{"compound": "CdSnSe2", "space_group": "P4/mmm, tetragonal", "method": "rVV10", "cell volume V (Z = 1) [Å³]": 105.3}
{"compound": "Cu2GeTeS2", "space_group": "Cm, monoclinic", "method": "HSE06", "unit cell volume [Å³]": 254.6, "number of formula units Z": 2}
{"compound": "LiZn7Ti8N16", "space_group": "P1", "method": "r²SCAN", "cell volume (32 atoms) [Å³]": 382.7}
{"compound": "FeCo3Ge", "space_group": "Cmcm, orthorhombic", "method": "GGA-PBEsol", "unit cell volume (Z = 4) [Å³]": 221.2}
{"compound": "HfVGe4", "space_group": "C2/m, monoclinic", "method": "LDA", "unit cell volume [Å³]": 188.4, "number of formula units Z": 2, "volume per atom [Å³]": 15.70}
{"compound": "MgZnCd4O6", "space_group": "Cm, monoclinic", "method": "SevenNet-l3i5 (machine-learned potential)", "unit cell volume [Å³]": 367.7, "number of formula units Z": 2}
{"compound": "Nb6VZn", "space_group": "I4/mmm, tetragonal", "method": "r2SCAN+SOC", "volume of the unit cell [Å³]": 272.8, "number of formula units Z": 2, "volume per atom [Å³]": 17.05}
{"compound": "Sc2AgTiN4", "space_group": "P-6m2, hexagonal", "method": "GGA-PBEsol", "volume of the conventional unit cell [Å³]": 101.8, "number of atoms in the cell": 8}
{"compound": "LiY2RuO6", "space_group": "P21/c, monoclinic", "method": "SevenNet-l3i5 (machine-learned potential)", "remark": "not the ground state", "unit cell volume (20 atoms) [Å³]": 233.6, "volume per atom [Å³]": 11.68}
{"compound": "layered hexagonal scandium nitride", "method": "r2SCAN+rVV10", "unit cell volume (Z = 2) [Å³]": 53.70}
{"compound": "Mo3Pt5", "space_group": "P4/mmm", "method": "GGA-PBEsol", "unit cell volume (8 atoms) [Å³]": 119.5}
{"compound": "Fe2Mo2O9", "space_group": "I4/m, tetragonal", "method": "r2SCAN+U", "volume of the unit cell [Å³]": 566.3, "number of formula units Z": 2, "volume per atom [Å³]": 21.78}
{"compound": "magnesium diselenite (MgSe2O5)", "space_group": "Pbcn, orthorhombic", "method": "r²SCAN", "unit-cell volume (Z = 4) [Å³]": 428.5, "volume per atom [Å³]": 13.39}
{"compound": "KInO2", "space_group": "R-3m", "method": "HSE06", "unit cell volume (hexagonal axes) [Å³]": 202.6, "number of atoms in the cell": 12}
{"compound": "TbFe6Ge6", "space_group": "Cmcm", "method": "r²SCAN", "cell volume V (Z = 4) [Å³]": 742.6}
{"compound": "B8 aluminum arsenide", "method": "LDA", "unit cell volume (Z = 2) [Å³]": 70.49}
{"compound": "ZrTa2C3", "space_group": "P-3m1", "method": "r²SCAN", "volume of the unit cell (6 atoms) [Å³]": 70.08, "volume per atom [Å³]": 11.68}
{"compound": "Ni2RhPt6", "space_group": "C2/m", "method": "r²SCAN", "unit cell volume [Å³]": 259.4, "number of formula units Z": 2}
{"compound": "K3Cd4F12", "space_group": "Im-3, cubic", "method": "r²SCAN", "unit cell volume (38 atoms) [Å³]": 640.7}
{"compound": "MnRhPd6", "space_group": "P4/mmm, tetragonal", "method": "SevenNet-l3i5 (machine-learned potential)", "volume of the conventional unit cell (Z = 1) [Å³]": 120.4}
{"compound": "C8H10Se4", "space_group": "P21, monoclinic", "method": "HSE06+D3", "unit-cell volume [Å³]": 564.0, "number of formula units Z": 2, "volume per atom [Å³]": 12.82}
{"compound": "Mg3Pd(OH)6Cl2", "space_group": "C2/m, monoclinic", "method": "r2SCAN+rVV10", "volume of the unit cell (Z = 2) [Å³]": 400.3}
{"compound": "CaZrV2O8", "space_group": "I-4m2, tetragonal", "method": "r²SCAN", "volume of the conventional unit cell [Å³]": 301.9, "number of atoms in the cell": 24}
{"compound": "Ta4Ni", "space_group": "I4/m, tetragonal", "method": "GGA-PBEsol", "unit cell volume [Å³]": 163.6, "number of atoms in the cell": 10, "volume per atom [Å³]": 16.36}